Simulation summary

compound & symmetry & system & functional & remark & result \\
\hline
intermetallic Mg5PdAu2Sn2 & P4/mbm, No. 127 & - & r²SCAN & - & convex hull distance ΔE_hull 110 meV/atom; cohesive energy 2.99 eV/atom; electronic density of states at the Fermi level N(E_F) 0.30 per eV per atom; unenhanced Sommerfeld coefficient γ 7.1 mJ/(mol K²); theoretical density 7.03 g cm⁻³; ΔE_f with SOC -0.390 eV/atom \\
SrCa2Mg & P4/mmm & - & r²SCAN & - & convex hull distance ΔE_hull 34 meV/atom; cohesive energy 1.94 eV/atom; electronic density of states at the Fermi level N(E_F) 1.09 per eV per atom; unenhanced Sommerfeld coefficient γ 10.28 mJ/(mol K²); theoretical density 1.97 g cm⁻³ \\
Rb2PbThSe4 (rubidium lead thorium selenide) & P2/m, No. 10 & - & r2SCAN+rVV10 & - & phonon entropy S_ph(50 K) 68.8 J/(mol K); phonon entropy S_ph(100 K) 166.4 J/(mol K); phonon entropy S_ph(200 K) 291.2 J/(mol K); phonon entropy S_ph(298 K) 368.8 J/(mol K); phonon entropy S_ph(600 K) 506.4 J/(mol K); phonon entropy S_ph(1000 K) 608.0 J/(mol K) \\
amorphous Ge5Se48Te47 & - & - & r2SCAN+rVV10 & a learned potential made the glass & vibrational entropy (300 K) 5.72 k_B per atom; vibrational zero-point energy 20.6 meV/atom \\
intermetallic Ti4Ru & R-3m, No. 166 & - & PBEsol+DMFT & - & γ 13.830 mJ/(mol K²) \\
La2IrGe3 (lanthanum iridium germanide) & P6/mmm, No. 191 & - & r²SCAN & - & convex hull distance ΔE_hull 0.0 meV/atom; cohesive energy 5.37 eV/atom; electronic density of states at the Fermi level N(E_F) 0.45 per eV per atom; unenhanced Sommerfeld coefficient γ 6.36 mJ/(mol K²); theoretical density 8.29 g cm⁻³; ΔE_f with SOC -0.933 eV/atom \\
MoN2F5 & Immm, No. 71 & - & r2SCAN+U+rVV10 & - & phonon entropy S_ph(50 K) 43.2 J/(mol K); phonon entropy S_ph(100 K) 101.6 J/(mol K); phonon entropy S_ph(200 K) 189.6 J/(mol K); phonon entropy S_ph(298 K) 251.2 J/(mol K); phonon entropy S_ph(600 K) 372.8 J/(mol K); phonon entropy S_ph(1000 K) 468.0 J/(mol K) \\
intermetallic Hf4CoAg & P4/mmm, No. 123 & - & r²SCAN & - & convex hull distance ΔE_hull 22 meV/atom; cohesive energy 5.68 eV/atom; electronic density of states at the Fermi level N(E_F) 0.54 per eV per atom; unenhanced Sommerfeld coefficient γ 7.68 mJ/(mol K²); theoretical density 12.74 g cm⁻³; ΔE_f with SOC -0.171 eV/atom \\
intermetallic Ra2Pd2Au & Cmmm, No. 65 & - & r2SCAN, harmonic, at constant volume & - & harmonic vibrational heat capacity at 298 K calculated with r2SCAN 123.5 J/(mol K) \\
Co5Se8 (cobalt selenide) & F-43m, No. 216 & (001) surface, 9.7 Å film & PBEsol+DMFT & - & γ 24.50 mJ/(mol K²) \\
V2MoS6 & P-1 & on the lattice of V2MoSe6 & PBEsol+DMFT & - & γ 34.965 mJ/(mol K²) \\
Sb-doped Au7In3 (Sb on 2/18 In sites) & - & - & r²SCAN & it fails the test of stability & relative formation volume -4.12 %; formation enthalpy -0.138 eV/atom; formation energy relative to competing phases 0.017 eV/atom \\
intermetallic Hf2WPd & P4/mmm, No. 123 & +1.5% uniaxial strain along [110] & PBEsol+DMFT & - & γ 6.660 mJ/(mol K²) \\
VMoAs2 (vanadium molybdenum arsenide) & P-3m1, No. 164 & on the lattice of VMoP2 & PBEsol+DMFT & - & γ 6.824 mJ/(mol K²) \\
AgGa2Se4 (silver gallium selenide) & P-42m, No. 111 & - & r2SCAN+rVV10 & - & convex hull distance ΔE_hull 61 meV/atom; cohesive energy 3.34 eV/atom; electronic density of states at the Fermi level N(E_F) 0.48 per eV per atom; unenhanced Sommerfeld coefficient γ 7.98 mJ/(mol K²); theoretical density 5.37 g cm⁻³ \\
TlFeOsO6 (thallium iron osmium oxide) & P312, No. 149 & - & r2SCAN+U & - & convex hull distance ΔE_hull 92 meV/atom; electronic density of states at the Fermi level N(E_F) 0.35 per eV per atom; unenhanced Sommerfeld coefficient γ 7.47 mJ/(mol K²); theoretical density 8.32 g cm⁻³; ΔE_f with SOC -1.184 eV/atom \\
Ca3Y2Si3O12 & Ia-3d, No. 230 & - & r²SCAN & - & phonon entropy S_ph(50 K) 14 J/(mol K); phonon entropy S_ph(100 K) 70 J/(mol K); phonon entropy S_ph(200 K) 210 J/(mol K); phonon entropy S_ph(298 K) 336 J/(mol K); phonon entropy S_ph(600 K) 620 J/(mol K); phonon entropy S_ph(1000 K) 858 J/(mol K) \\
intermetallic MoGaAl & P-1, No. 2 & - & r²SCAN & - & convex hull distance ΔE_hull 105 meV/atom; cohesive energy 4.19 eV/atom; electronic density of states at the Fermi level N(E_F) 0.22 per eV per atom; unenhanced Sommerfeld coefficient γ 1.59 mJ/(mol K²); theoretical density 7.02 g cm⁻³ \\
ordered Co2Si0.5Ge0.5 & Imma, No. 74 & on the lattice of Pd4SiGe & PBEsol+DMFT & - & γ 54.96 mJ/(mol K²) \\
Hf2Cr3Co & C2/m & - & r²SCAN & - & convex hull distance ΔE_hull 128 meV/atom; cohesive energy 4.66 eV/atom; electronic density of states at the Fermi level N(E_F) 0.69 per eV per atom; unenhanced Sommerfeld coefficient γ 9.84 mJ/(mol K²); theoretical density 10.44 g cm⁻³; ΔE_f with SOC -0.014 eV/atom \\
ScTi2TaN4 (scandium titanium tantalum nitride) & P2/m, No. 10 & - & r²SCAN & - & convex hull distance ΔE_hull 99 meV/atom; cohesive energy 6.87 eV/atom; electronic density of states at the Fermi level N(E_F) 0.38 per eV per atom; unenhanced Sommerfeld coefficient γ 7.20 mJ/(mol K²); theoretical density 7.72 g cm⁻³; ΔE_f with SOC -1.803 eV/atom \\
YGaSn2 & I4/mmm & - & r²SCAN & - & convex hull distance ΔE_hull 81 meV/atom; cohesive energy 3.82 eV/atom; electronic density of states at the Fermi level N(E_F) 0.30 per eV per atom; unenhanced Sommerfeld coefficient γ 2.88 mJ/(mol K²); theoretical density 6.96 g cm⁻³; ΔE_f with SOC -0.449 eV/atom \\
intermetallic PtRhCo8 & P4/m, No. 83 & 1 + 1 superlattice & PBEsol+DMFT & - & γ 121.1 mJ/(mol K²) \\
hexagonal palladium silicide (Pd2Si) & - & - & r²SCAN & - & electronic specific heat C_el 0.3 J/(mol K) \\